Compound, Space group, System, Method, Result
MgTiPdIn, "P4mm, #99", -, r2SCAN, C11 134 GPa; C12 63.7 GPa; C13 69.2 GPa; C33 109 GPa; C44 53.3 GPa; C66 45.6 GPa
Al3Y2GaN6, "P-6m2, #187", -, r2SCAN, formation energy -1.08 eV/atom
LaY7O12, "I212121, #24", CB electrons, HSE06 with spin–orbit coupling, 900 K Seebeck coefficient when doped to 1e+18 carriers per cubic centimeter -561 μV/K; 900 K Seebeck coefficient when doped to 1e+19 carriers per cubic centimeter -364 μV/K; 900 K Seebeck coefficient when doped to 1e+20 carriers per cubic centimeter -177 μV/K; 900 K Seebeck coefficient when doped to 1e+21 carriers per cubic centimeter -31 μV/K
ZnZr4N2S, "P-6m2, #187", -, r2SCAN, plasma frequency ω_p 2.90 eV; root mean square (RMS) electron velocity on the Fermi surface 4.09 ×10⁵ m/s; electrical resistivity times electron MFP 25.9 ×10⁻¹⁶ Ω m²; smallest principal plasma frequency 2.63 eV; maximum Drude plasma frequency 3.03 eV; ρλ product along the best axis 23.7 ×10⁻¹⁶ Ω m²